Simulation summary

In the lab, H2MoO4 (phase not stated) shows a density of 3.112 g/cm³. With r2SCAN+D4, we obtain for MoO3·H2O [P2_1, No. 4] a mass density of 3.71 g/cm3 and an energy above the convex hull of competing phases of 7 meV atom⁻¹. Calculations on Th3NiIr2 [Cmcm, No. 63] (spin-paired calculation) with r2SCAN yield a mass density of 13.71 g/cm3, an E_coh of 6.98 eV per atom and a Fermi-level density of states of 0.563 per eV per atom. With r2SCAN+rVV10, we obtain for SrInAlAs2 [P-3m1, No. 164] a mass density of 4.80 g/cm3, an energy above the convex hull of competing phases of 53 meV atom⁻¹ and an E_coh of 3.69 eV per atom. Calculations on MnBO3 [Pnma] with PBEsol yield a mass density of 4.22 g/cm3 and a Fermi-level density of states of 0.37 per eV per atom. Calculations on Sr2LaH7 [Immm, No. 71] with r2SCAN+rVV10 yield a mass density of 3.79 g/cm3, an energy above the convex hull of competing phases of 42 meV atom⁻¹ and an E_coh of 3.10 eV per atom. With r2SCAN, we obtain for LiNbF6 [R-3] a mass density of 3.34 g/cm3, an energy above the convex hull of competing phases of -84 meV atom⁻¹ and an E_coh of 5.04 eV per atom. With r2SCAN, we obtain for cubic perovskite SrCrO3 [Pm-3m, No. 221] a mass density of 5.63 g/cm3, an E_coh of 5.44 eV per atom and a Fermi-level density of states of 0.45 per eV per atom. With PBE, we obtain for EuMgS2 [R-3m] a mass density of 4.62 g/cm3, an energy above the convex hull of competing phases of 76 meV atom⁻¹, an E_coh of 4.13 eV per atom and a Fermi-level density of states of 0.24 per eV per atom. Calculations on PI4Br [P-43m, No. 215] with rev-vdW-DF2 yield a mass density of 3.87 g/cm3 and an energy above the convex hull of competing phases of 13 meV atom⁻¹. Calculations on Ba2AlGeF2 [P6_3/mmc, No. 194] with r2SCAN+rVV10 yield a mass density of 4.77 g/cm3, an energy above the convex hull of competing phases of 85 meV atom⁻¹, an E_coh of 4.66 eV per atom and a Fermi-level density of states of 0.22 per eV per atom. With r2SCAN, we obtain for MgAuPb [F-43m, No. 216] a mass density of 9.87 g/cm3, an energy above the convex hull of competing phases of 59 meV atom⁻¹, an E_coh of 3.00 eV per atom and a Fermi-level density of states of 0.32 per eV per atom. With r2SCAN, we obtain for Li2HgO2 [R-3m, No. 166] a mass density of 6.61 g/cm3 and an E_coh of 3.29 eV per atom.